Calculated properties

When the lead metastannate/SrZr₀.₇₅Sn₀.₂₅O₃ interface (substrate: PbSnO₃(001)) is calculated with a dielectric-dependent hybrid + SOC, the hole barrier from the first layer into the second is 1.121 eV, the calculated first layer's gap is 3.003 eV and the calculated second layer's gap is 6.299 eV.

When YInO3/LaInO3 on LaInO3(001) is calculated with a dielectric-dependent hybrid + SOC, the hole barrier from the first layer into the second is -0.084 eV, the calculated first layer's gap is 4.570 eV and the calculated second layer's gap is 4.780 eV.

We ran HSE06 + SOC on the germanium/Al₀.₃₁₂₅Ga₀.₆₈₇₅As interface (substrate: Ge(110)) and found that its hole barrier from the first layer into the second is 0.790 eV, its calculated first layer's gap is 0.716 eV and its calculated second layer's gap is 1.719 eV.

When the Al₀.₇₅Ga₀.₂₅N/In₀.₁₂₅Al₀.₈₇₅N interface (substrate: AlN(101̄0)) is calculated with HSE06 + SOC (remark: this method failed a lab check: barrier for holes), the hole barrier from the first layer into the second is 0.006 eV.

We ran HSE06 + SOC on the GaAs₀.₉₃₇₅Sb₀.₀₆₂₅/Ge₀.₈₇₅Sn₀.₁₂₅ interface (substrate: GaAs(110)) and found that its hole barrier from the first layer into the second is -0.731 eV, its calculated first layer's gap is 1.15 eV and its calculated second layer's gap is 0.268 eV.

When the Al₀.₁₈₇₅Ga₀.₈₁₂₅N/Al₀.₉₃₇₅Ga₀.₀₆₂₅N interface (substrate: AlN(0001)) is calculated with HSE06 + SOC (remark: this method failed a lab check: barrier for holes), the hole barrier from the first layer into the second is 0.709 eV.

When the barium titanate/K₀.₅Na₀.₅NbO₃ interface (substrate: KSbO₃(001)) is calculated with a dielectric-dependent hybrid + SOC, the hole barrier from the first layer into the second is 0.212 eV, the calculated first layer's gap is 3.20 eV and the calculated second layer's gap is 3.01 eV.

We ran HSE06 + SOC on the germanium/ZnS₀.₁₈₇₅Se₀.₈₁₂₅ interface (substrate: Ge(110)) and found that its hole barrier from the first layer into the second is 1.62 eV, its calculated first layer's gap is 0.716 eV and its calculated second layer's gap is 2.36 eV.

When the β-Ga₂O₃/β-In₀.₂₅Ga₁.₇₅O₃ interface (substrate: β-Ga₂O₃(010)) is calculated with a dielectric-dependent hybrid + SOC (remark: this method failed a lab check: barrier for holes), the hole barrier from the first layer into the second is 0.0427 eV.

When the gallium arsenide/AlP₀.₈₁₂₅Sb₀.₁₈₇₅ interface (substrate: GaAs(001)) is calculated with HSE06 + SOC, the hole barrier from the first layer into the second is 0.449 eV, the calculated first layer's gap is 1.30 eV and the calculated second layer's gap is 1.52 eV.

We ran HSE06 + SOC on Mg0.0625Zn0.9375O/Mg0.25Cd0.125Zn0.625O on ZnO(0001) (remark: this method failed a lab check: barrier for holes) and found that its hole barrier from the first layer into the second is 0.158 eV.

When the calcium hafnate/K₀.₅Ag₀.₅TaO₃ interface (substrate: CaHfO₃(001)) is calculated with a dielectric-dependent hybrid + SOC, the hole barrier from the first layer into the second is -0.556 eV, the calculated first layer's gap is 6.698 eV and the calculated second layer's gap is 3.577 eV.